Calculated properties

Q: What does HSE06 give for rock-salt AlN?
A: The volume of the conventional unit cell (Z = 4) is 65.51 Å³ and the volume per atom is 8.189 Å³.

Q: What does PBE give for CoCs3I5 in Fm-3m?
A: The unit cell volume is 4306 Å³ and the number of atoms in the cell is 72.

Task: estimate the r2SCAN result for Hf2WZn in P4/mmm.
Answer: volume of the conventional unit cell (Z = 1) 73.16 Å³

Q: What does MACE-MPA-0 (machine-learned potential) give for 2H-CuGaO2 in P63/mmc?
A: The cell volume V is 91.81 Å³, the number of formula units Z is 2 and the volume per atom is 11.48 Å³.

Task: estimate the rev-vdW-DF2 result for ClHf in R-3m.
Answer: cell volume V (hexagonal axes) 260.3 Å³ and number of atoms in the cell 12

Task: estimate the MEAM (force field) result for Co2Fe2Mn in C2/m (remark: doubtful: it relaxed to a cell whose proportions differ from the given one's by over 8%).
Answer: cell volume V 115.3 Å³, number of formula units Z 2 and volume per atom 11.53 Å³

Q: What does PBEsol give for AcInSe2 in R-3m?
A: The cell volume (hexagonal axes) is 390.4 Å³, the number of atoms in the cell is 12 and the volume per atom is 32.53 Å³.

Q: What does PBEsol give for Ag4B4TeSSe6 in P1?
A: The volume of the unit cell (16 atoms) is 297.7 Å³.

Task: estimate the optB88-vdW result for Lu2N in P-3m1 (remark: doubtful: the cell isn't fully relaxed).
Answer: cell volume V 56.09 Å³, number of atoms in the cell 3 and volume per atom 18.70 Å³

Task: estimate the PBEsol result for Ruddlesden-Popper O4Sr2Zr.
Answer: cell volume V (14 atoms) 214.0 Å³

Q: What does PBEsol give for Bi3Ga4Sb in P-43m?
A: The cell volume V (Z = 1) is 247.1 Å³.

Q: What does r2SCAN give for B3InN4 in Cm?
A: The unit cell volume is 164.1 Å³ and the number of formula units Z is 2.

Q: What does GFN1-xTB (tight binding) give for Ge2PbSi5 in R3m?
A: The volume of the conventional unit cell (hexagonal axes, 24 atoms) is 592.7 Å³.

Task: estimate the r²SCAN-L result for Cu7Sb in Fm-3m.
Answer: cell volume V 420.1 Å³ and number of formula units Z 4

Task: estimate the r²SCAN+rVV10 result for Cl10Gd6Ni in P-1.
Answer: volume of the conventional unit cell (Z = 1) 465.3 Å³

Task: estimate the r2SCAN result for Ta2WMoSi8 in Cmm2.
Answer: cell volume 335.0 Å³, number of formula units Z 2 and volume per atom 13.96 Å³

Q: What does HSE06 give for TlPbI3 in Cmcm?
A: The unit cell volume is 860.2 Å³, the number of formula units Z is 4 and the volume per atom is 43.01 Å³.

Q: What does PBE give for wurtzite HgS?
A: The conventional cell volume (4 atoms) is 107.6 Å³.

Task: estimate the HISS result for Sc2Zr2CoNiZn2 in I4mm.
Answer: cell volume V 274.0 Å³, number of formula units Z 2 and volume per atom 17.13 Å³

Task: estimate the PET-MAD-S 1.6 (machine-learned potential) result for C3Nb2Ta in Immm.
Answer: cell volume V 135.3 Å³ and number of atoms in the cell 12

Q: What does r2SCAN give for CaGeLi2O4 in I-4?
A: The unit cell volume is 196.8 Å³, the number of formula units Z is 2 and the volume per atom is 12.30 Å³.

Q: What does MACE-MPA-0+D3(BJ) (machine-learned potential) give for GaIn3N4 in P-43m?
A: The volume of the unit cell is 116.6 Å³, the number of formula units Z is 1 and the volume per atom is 14.58 Å³.

Task: estimate the r2SCAN result for Ca2O6PdZr in Pmma.
Answer: unit cell volume (20 atoms) 238.6 Å³ and volume per atom 11.93 Å³

Q: What does r2SCAN give for Tl2SrF4 in P-3m1?
A: The volume of the conventional unit cell (Z = 1) is 146.2 Å³.